Simulation summary

[r2SCAN+rVV10] NaBaPS4 [P21/m]: b-axis hole effective mass = 0.45 mₑ, effective mass of holes in a direction inclined at 22° to [10−1] = 2.4 mₑ, effective mass of holes in a direction inclined at 6° to [101] = 12 mₑ
[r²SCAN] Sr2CuTaO6 [C2/m]: m* of holes at 2° from the normal to (100) = 0.58 mₑ, m* of holes at 2° from the c-axis = 3.8 mₑ, b-axis hole effective mass = 4.4 mₑ
[r²SCAN] mercury(I) monofluorophosphate [Ibam, no. 72]: b-axis hole effective mass = 0.37 mₑ, mh* (∥ c) = 0.73 mₑ, a-axis hole mass mh,a = 1.2 mₑ
[r2SCAN+U+rVV10] CsTi2Cl7 [P2/c, no. 13]: mh* (∥ c) = 22 mₑ
[r²SCAN] Cs3TlTe2O8 [P-3m1, no. 164]: mh* (ab plane) = 2.6 mₑ, mh* (∥ c) = 24 mₑ
[r2SCAN+rVV10] BiPaSe4 [P2/m, no. 10]: hole effective mass mh* at 4° from the (001) normal = 0.29 mₑ, b-axis hole effective mass = 2.0 mₑ, effective hole mass along a direction 4° from the a axis = 2.5 mₑ
[r2SCAN+rVV10] Sn(HF2)F3 [C2/c, no. 15]: b-axis hole effective mass = 5.5 mₑ, m* of holes at 10° from the normal to (100) = 11 mₑ, m* of holes at 10° from the c-axis = 48 mₑ
[r2SCAN+rVV10] TlTaOI4 [C2, no. 5]: b-axis hole effective mass = 0.51 mₑ, hole effective mass mh* at 7° from the (001) normal = 0.73 mₑ, effective hole mass along a direction 7° from the a axis = 1.4 mₑ